| crystal | space group | functional | Ku [MJ/m³] | M_orb for the most magnetic atomic species [μ_B] | Poisson's ratio (Voigt–Reuss–Hill average) | polycrystalline longitudinal sound velocity [km/s] | speed of sound (shear waves, polycrystal) [km/s] | θD from elastic constants [K] |
|---|---|---|---|---|---|---|---|---|
| CrNi2Ga | P4/mmm, tetragonal | DFT (LDA) | -0.887 | 0.003 | 0.327 | 5.914 | 3.002 | 445.9 |